Calculations on Hf4Ir7Si6 (space group Im-3m) with DFT (r2SCAN) yield a hull distance of 0.0 meV/atom, an energy of cohesion of 7.12 eV per atom, a DOS at the Fermi level of 0.20 per eV per atom, an unrenormalized Sommerfeld coefficient γ_0 of 7.8 mJ/(mol K²), a calculated density of 14.28 g/cc and a formation enthalpy with spin-orbit coupling of -1.030 eV per atom.
With DFT (r2SCAN), we obtain for hexagonal ZrNi2Zn3 (space group P6/mmm) a hull distance of 0.0 meV/atom, an energy of cohesion of 3.59 eV per atom, a DOS at the Fermi level of 0.73 per eV per atom, an unrenormalized Sommerfeld coefficient γ_0 of 10.26 mJ/(mol K²) and a calculated density of 8.01 g/cc.
With DFT (r2SCAN), we obtain for Ba2Pt7Ga12 (space group P-6) a hull distance of 27 meV/atom, an energy of cohesion of 4.43 eV per atom, a DOS at the Fermi level of 0.31 per eV per atom, an unrenormalized Sommerfeld coefficient γ_0 of 15.1 mJ/(mol K²), a calculated density of 10.84 g/cc and a formation enthalpy with spin-orbit coupling of -0.697 eV per atom.
With DFT (r2SCAN), we obtain for rhombohedral SrAgF6 (space group R-3m) a hull distance of 14 meV/atom, an energy of cohesion of 3.45 eV per atom, a DOS at the Fermi level of 0.25 per eV per atom, an unrenormalized Sommerfeld coefficient γ_0 of 4.64 mJ/(mol K²) and a calculated density of 4.80 g/cc.
With DFT (r2SCAN), we obtain for trigonal Nb4Ga2CN (space group P-3m1) a hull distance of 58 meV/atom, an energy of cohesion of 6.16 eV per atom, a DOS at the Fermi level of 0.33 per eV per atom, an unrenormalized Sommerfeld coefficient γ_0 of 6.16 mJ/(mol K²) and a calculated density of 7.89 g/cc.
With DFT (r2SCAN), we obtain for cubic AuBe5 (space group F-43m) a hull distance of 0.0 meV/atom, an energy of cohesion of 3.83 eV per atom, a DOS at the Fermi level of 0.15 per eV per atom, an unrenormalized Sommerfeld coefficient γ_0 of 2.10 mJ/(mol K²), a calculated density of 7.09 g/cc and a formation enthalpy with spin-orbit coupling of -0.107 eV per atom.
With DFT (r2SCAN), we obtain for hexagonal PrMgGa (space group P-62m) a hull distance of 0.0 meV/atom, a DOS at the Fermi level of 0.12 per eV per atom, an unrenormalized Sommerfeld coefficient γ_0 of 0.87 mJ/(mol K²) and a calculated density of 5.27 g/cc.
With DFT (r2SCAN), we obtain for orthorhombic La2Au3Si (space group Fmmm) a hull distance of 15 meV/atom, an energy of cohesion of 4.70 eV per atom, a DOS at the Fermi level of 0.56 per eV per atom, an unrenormalized Sommerfeld coefficient γ_0 of 7.98 mJ/(mol K²), a calculated density of 10.4 g/cc and a formation enthalpy with spin-orbit coupling of -0.922 eV per atom.
Calculations on tetragonal Ca2Zr2BiSb (space group P4mm) with r2SCAN+rVV10 yield a hull distance of 56 meV/atom, an energy of cohesion of 4.45 eV per atom, a DOS at the Fermi level of 0.27 per eV per atom, an unrenormalized Sommerfeld coefficient γ_0 of 3.78 mJ/(mol K²), a calculated density of 6.08 g/cc and a formation enthalpy with spin-orbit coupling of -0.814 eV per atom.
With DFT (r2SCAN), we obtain for orthorhombic Sc7Ni2Te2 (space group Imm2) a hull distance of 5 meV/atom, an energy of cohesion of 4.51 eV per atom, a DOS at the Fermi level of 0.74 per eV per atom, an unrenormalized Sommerfeld coefficient γ_0 of 19.2 mJ/(mol K²), a calculated density of 4.82 g/cc and a formation enthalpy with spin-orbit coupling of -0.688 eV per atom.
Calculations on tetragonal CrPd6Ga (space group P4/mmm) with DFT (r2SCAN) yield a hull distance of 29 meV/atom, an energy of cohesion of 4.17 eV per atom, a DOS at the Fermi level of 0.96 per eV per atom, an unrenormalized Sommerfeld coefficient γ_0 of 18.08 mJ/(mol K²) and a calculated density of 10.76 g/cc.
With DFT (r2SCAN), we obtain for cubic Zr3Cu3C (space group Fd-3m) a hull distance of 31 meV/atom, an energy of cohesion of 5.60 eV per atom, a DOS at the Fermi level of 0.63 per eV per atom, an unrenormalized Sommerfeld coefficient γ_0 of 10.36 mJ/(mol K²) and a calculated density of 7.41 g/cc.